Calculated properties

* YThH<sub>4</sub> (yttrium thorium hydride) in P4/mmm: r2SCAN total spin moment per formula unit 0.00 μB
* intermetallic Y<sub>7</sub>Ga<sub>16</sub>Pb in P6/mmm: r2SCAN total spin moment per formula unit 0.00 μB
* InSnO<sub>2</sub> (indium tin oxide) in R-3m: r2SCAN total spin moment per formula unit 0.00 μB
* intermetallic Pd<sub>8</sub>CuAu<sub>3</sub> in P1: r2SCAN total spin moment per formula unit 1.42 μB
* Sc<sub>2</sub>HfN (scandium hafnium nitride) in P6<sub>3</sub>/mmc: r2SCAN total spin moment per formula unit 0.00 μB
* YMo<sub>2</sub>N<sub>5</sub> (yttrium molybdenum nitride) in C2/c: r2SCAN total spin moment per formula unit 0.00 μB
* defect chalcopyrite HgIn2Te4 in I-4: r2SCAN+rVV10 total spin moment per formula unit 0.00 μB
* intermetallic RbMg<sub>4</sub>PbBi<sub>2</sub> in P4/mmm: r2SCAN+rVV10 total spin moment per formula unit 0.00 μB
* Y2ON in R-3m: r2SCAN total spin moment per formula unit 0.00 μB
* Ce2Cs2S6U in C2/m: r2SCAN+rVV10 total spin moment per formula unit 4.00 μB
* YNi2B2C in I4/mmm: r2SCAN total spin moment per formula unit 0.00 μB
* Ba<sub>4</sub>CuN<sub>3</sub> (barium copper nitride) in P2<sub>1</sub>/c: r2SCAN+rVV10 total spin moment per formula unit 0.00 μB
* Pr<sub>8</sub>Ni<sub>4</sub>O<sub>17</sub> (praseodymium nickel oxide) in C2: r2SCAN (remark: 4f moments left out) total spin moment per formula unit 0.00 μB
* Hg<sub>2</sub>GeTe<sub>4</sub> in I-4: r2SCANh total spin moment per formula unit 0.00 μB
* intermetallic PdMnNi<sub>3</sub> in Imm2: PBEsol (remark: another spin order may be lower) total spin moment per formula unit 5.39 μB
* ThPtSn in F-43m: PBE total spin moment per formula unit 0.00 μB
* ScFeGeTe in P3m1: r2SCAN total spin moment per formula unit 0.00 μB
* intermetallic SrIr<sub>2</sub>Zn<sub>9</sub> in I4<sub>1</sub>/amd: r2SCAN total spin moment per formula unit 0.00 μB
* Ba7Sr8Mg(O2)16 in P1: r2SCAN total spin moment per formula unit 0.00 μB
* CrH2 in Fm-3m: PBE (remark: not the ground state) total spin moment per formula unit 0.97 μB
* AlB2 in P6/mmm: r2SCAN total spin moment per formula unit 0.00 μB
* LiB<sub>6</sub>S<sub>3</sub> in C2/m: PBE total spin moment per formula unit 0.00 μB
* Ti<sub>4</sub>N<sub>5</sub> (titanium nitride) in I4/m: r2SCAN total spin moment per formula unit 0.00 μB
* CuAu-type copper gallium selenide: HSE06 total spin moment per formula unit 0.00 μB
* Li<sub>2</sub>PdH<sub>4</sub> (lithium palladium hydride) in I4/mmm: r2SCAN total spin moment per formula unit 0.00 μB
* full-Heusler MnPd<sub>2</sub>Sb: PBEsol total spin moment per formula unit 4.28 μB
* SrPoO3 in Pnma: r2SCAN total spin moment per formula unit 0.00 μB
* Ca<sub>2</sub>CdP<sub>2</sub> (calcium cadmium phosphide) in Cmc2<sub>1</sub>: r2SCAN+rVV10 total spin moment per formula unit 0.00 μB
* AcCuSb<sub>2</sub> (actinium copper antimonide) in I4/mmm: r2SCAN+rVV10 total spin moment per formula unit 0.00 μB
* Co2Al3RuCu2 in I4mm: PBEsol (remark: doubtful: it relaxed to a cell whose proportions differ from the given one's by over 8%; another spin order may be lower) total spin moment per formula unit 2.06 μB
* Ca<sub>2</sub>PbSb<sub>2</sub> (calcium lead antimonide) in P-3m1: r2SCAN total spin moment per formula unit 0.00 μB
* intermetallic Y<sub>5</sub>Zr in Cm: r2SCAN total spin moment per formula unit 0.00 μB